Simulation summary

We ran DFT (r2SCAN) on BeZnGe2As4 (I-4) and found that its largest shear thickness coupling k2 is 0.3 %, its largest clamped film e31f is 0.15 C/m² and its largest harvesting figure is 0.2 GPa.
When lead aluminate (PbAl2O4) (Ama2) is calculated with DFT (r2SCAN), the largest shear thickness coupling k2 is 15.8 %, the largest clamped film e31f is 0.98 C/m² and the largest harvesting figure is 9.2 GPa.
We ran r2SCAN+rVV10 and r2SCAN on Ag2SnSe2S (Cmc21) and found that its largest shear thickness coupling k2 is 2.7 %, its largest clamped film e31f is 0.35 C/m² and its largest harvesting figure is 1.0 GPa.
When TiSnO4 (Cm) is calculated with DFT (r2SCAN), the largest shear thickness coupling k2 is 1.9 %, the largest clamped film e31f is 0.76 C/m² and the largest harvesting figure is 3.3 GPa.
When SnMg2GeP4 (I-4) is calculated with DFT (r2SCAN), the largest shear thickness coupling k2 is 0.4 %, the largest clamped film e31f is 0.14 C/m² and the largest harvesting figure is 0.2 GPa.
We ran r2SCAN+rVV10 and r2SCAN on CuPt-ordered InAs0.5P0.5 and found that its largest shear thickness coupling k2 is 0.0 %, its largest clamped film e31f is 0.02 C/m² and its largest harvesting figure is 0 GPa.
We ran DFT (r2SCAN) on Zn3Se2S (Cc) and found that its largest shear thickness coupling k2 is 0.0 %, its largest clamped film e31f is 0.04 C/m² and its largest harvesting figure is 0 GPa.
We ran r2SCAN+U and HSE06 on FeVP4O14 (P1) and found that its largest shear thickness coupling k2 is 1.3 %, its largest clamped film e31f is 0.41 C/m² and its largest harvesting figure is 1.2 GPa.
When MnSiON (Pca21) is calculated with r2SCAN+U and HSE06, the largest shear thickness coupling k2 is 9.9 %, the largest clamped film e31f is 0.87 C/m² and the largest harvesting figure is 6.2 GPa.
When Cu2MnHfS4 (I-42m) is calculated with r2SCAN and PBEsol+U, the largest shear thickness coupling k2 is 0.6 %, the largest clamped film e31f is 0.15 C/m² and the largest harvesting figure is 0.23 GPa.
When Al4MnZnSe8 (C2) is calculated with r2SCAN and HSE06, the largest shear thickness coupling k2 is 0.4 %, the largest clamped film e31f is 0.11 C/m² and the largest harvesting figure is 0.18 GPa.
We ran r2SCAN+rVV10 and r2SCAN on silicon monotelluride (SiTe) (Cmc21) and found that its largest shear thickness coupling k2 is 3.5 %, its largest clamped film e31f is 0.29 C/m² and its largest harvesting figure is 0.94 GPa.